Computed values

With r2SCAN, we obtain for Sc6MoO12 (R-3) (remark: without LO-TO splitting) a maximum zone-center phonon frequency (no LO-TO splitting) of 805 1/cm.
With SG4, we obtain for Be₂Cd₃S₄Se (R3m) a heat of formation of -0.57 eV per atom.
With PBE0, we obtain for Fr₂MoCuI₆ (francium molybdenum copper iodide) (Fm-3m) (remark: not the ground state) a minimum optical phonon frequency ω_min at the Γ point (imaginary modes negative) of -40.64 1/cm.
With r2SCAN+rVV10, we obtain for HfSe3 (P21/m) a slope of ω(P) for the highest-energy phonon of -2.8 cm-1/GPa, a Grüneisen constant of the highest-frequency vibration of -0.34, a minimum mode Grüneisen parameter γ_min (ω ≥ 50 cm-1) of -0.36 and an incompressibility of 36 GPa.
Calculations on Yb₄Mg₃H₁₄ (ytterbium magnesium hydride) (P-62m) with r2SCAN shifted to the HSE06 gap yield a calculated optical absorption onset relative to E_g of 0.02 eV, a direct absorption onset at α = 10 μm⁻¹ of 2.42 eV, an α at 589 nm (direct transitions only) of 0.00 per μm and an ideal solar conversion efficiency of a 0.5 micron thick PV cell without phonon-assisted absorption of 14.6 %.
With r2SCAN, we obtain for Ba₂Zn₄AlSi₃ (barium zinc aluminum silicide) (P-4m2) a DOS at the Fermi level of 0.23 per eV per atom.
Calculations on Pm-3m NdHg(100) on Cmc21 SrBi2Ta2O9(100) with r2SCAN+rVV10 with HSE06 band edges (remark: this method failed a lab check: a barrier's change between two metals on one substrate; 4f levels left out) yield an E_c − E_F at the interface of 0.657 eV and an E_F − E_v at the interface of 3.08 eV.
Calculations on La₂BiTaO₇ (lanthanum bismuth tantalum oxide) (Cmcm) with HSE06 yield a calculated bandgap energy of 3.54 eV.